Simulation summary

Sr2AlNbO6 [Fm-3m] by AFQMC on cohesion (against r2SCAN) => correction by AFQMC to the cohesive energy 0.03 eV per atom
β-SnS [Cmcm] by AFQMC on cohesion (against r2SCAN+rVV10) => correction by AFQMC to the cohesive energy -0.03 eV per atom
chalcopyrite CuGaSe<sub>2</sub> by AFQMC on cohesion (against r2SCAN+rVV10) => correction by AFQMC to the cohesive energy -0.12 eV per atom
monoclinic Li<sub>2</sub>PbO<sub>3</sub> [C2/c, monoclinic] by AFQMC on cohesion (against r2SCAN) => correction by AFQMC to the cohesive energy 0.15 eV per atom